NbWO₄ (space group Cmmm, No. 65) by PBEsol => unit cell volume 135.9 Å³, number of atoms in the cell 12
Pd₃InSn₂Sb₆ (space group R-3, No. 148) by BEEF-vdW => unit cell volume (hexagonal axes, 36 atoms) 940.7 Å³, volume per atom 26.13 Å³
BaIn (space group Cmcm) by rev-vdW-DF2 => unit cell volume (Z = 4) 314.7 Å³
HgCd₂Te₃ (space group Cc, No. 9) by r2SCAN+rVV10 => unit cell volume 831.4 Å³, number of atoms in the cell 24
BaCa3Zn2 (space group P4mm) by HISS => unit cell volume 206.8 Å³, number of formula units Z 1
RbRhSe₂ (space group R-3m, No. 166) by rev-vdW-DF2 => unit cell volume (hexagonal axes, 12 atoms) 287.3 Å³
Nb₅Au (space group Cmmm, No. 65) by PBEsol => unit cell volume 207.3 Å³, number of atoms in the cell 12
C₁₀H₁₀ClNO (space group P2₁, No. 4) by r2SCAN+rVV10 => unit cell volume 445.3 Å³, number of formula units Z 2
Zr3Hf5Si8 (space group Pm) by PET-MAD-S 1.6 (machine-learned potential) => unit cell volume 275.4 Å³, number of formula units Z 1
V₄Al₅ (space group Fmmm, No. 69) by r2SCAN => unit cell volume 526.3 Å³, number of atoms in the cell 36, volume per atom 14.62 Å³
rock-salt InN (space group Fm-3m) by CHGNet 0.3.0 (machine-learned potential) => unit cell volume 105.6 Å³, number of formula units Z 4, volume per atom 13.20 Å³
CdGa₂SeS₃ (space group P2, No. 3) by HSE06+D3 => unit cell volume (Z = 2) 315.4 Å³
HfGeTe (space group P4/nmm, No. 129) by r2SCAN => unit cell volume 142.4 Å³, number of atoms in the cell 6
NaV₂O₅ (space group Pmmn, No. 59) by HSE06 => unit cell volume (16 atoms) 200.8 Å³
Mg2CuInS4 (space group I-42m) by PET-MAD-S 1.6 (machine-learned potential) => unit cell volume 351.4 Å³, number of formula units Z 2, volume per atom 21.96 Å³
alpha-zinc orthovanadate by r2SCAN => unit cell volume (52 atoms) 575.6 Å³
Li₂HfPt₂Au (space group P4/mmm, No. 123) by r2SCAN => unit cell volume (6 atoms) 93.36 Å³
ScPd₃Pt (space group C2/m, No. 12) by r2SCAN => unit cell volume 315.8 Å³, number of formula units Z 4
CsKGeS₂ (space group P-1, No. 2) by r2SCAN+rVV10 => unit cell volume 332.5 Å³, number of atoms in the cell 10, volume per atom 33.25 Å³
PbHg₂ZnTe₄ (space group Pmm2, No. 25) by r2SCAN0 => unit cell volume 285.7 Å³, number of formula units Z 1, volume per atom 35.71 Å³
dehydroxylated pyrophyllite (Al₂Si₄O₁₁) (space group P-1, No. 2) by r2SCAN+D3(BJ) => unit cell volume (Z = 1) 216.9 Å³, volume per atom 12.76 Å³
LuRe2 (space group Fd-3m) by r2SCAN => unit cell volume (24 atoms) 430.6 Å³
ScAlSe₃ (space group R3m, No. 160) by r2SCAN+rVV10 => unit cell volume (hexagonal axes) 366.0 Å³, number of atoms in the cell 15, volume per atom 24.40 Å³
ZnTiN₂ (zinc titanium nitride) (space group P3m1, No. 156) by r2SCAN => unit cell volume 42.32 Å³, number of formula units Z 1, volume per atom 10.58 Å³
MgCd₂ZnTe₄ (space group R3m, No. 160) by BEEF-vdW => unit cell volume (hexagonal axes) 836.9 Å³, number of atoms in the cell 24
PdPt₃P₂Te₆ (space group C2/m, No. 12) by r2SCAN => unit cell volume (24 atoms) 567.5 Å³
Er2Ir3Ga (space group R-3m) by PBEsol => unit cell volume (hexagonal axes, Z = 3) 311.4 Å³
DyCu₂In (space group Fm-3m, No. 225) by r2SCAN => unit cell volume (Z = 4) 283.7 Å³, volume per atom 17.73 Å³
Y₄Ti₃O₁₂ (space group P-1, No. 2) by r2SCAN => unit cell volume 231.2 Å³, number of formula units Z 1, volume per atom 12.17 Å³
ErMn₄Fe₂Sn₆ (space group Cmm2, No. 35) by PBE => unit cell volume (26 atoms) 461.2 Å³
InSe (indium monoselenide) (space group R3m, No. 160) by optB88-vdW => unit cell volume (hexagonal axes, 12 atoms) 369.7 Å³, volume per atom 30.81 Å³
Sc2InGaN4 (space group Cmmm) by r2SCAN => unit cell volume 181.3 Å³, number of atoms in the cell 16